When diffusion of interstitial Ga in indium phosphide (InP) (F-43m, no. 216) (zinc-blende, +1 charge state) is calculated with r²SCAN, the migration barrier for 3D diffusion is 1.09 eV.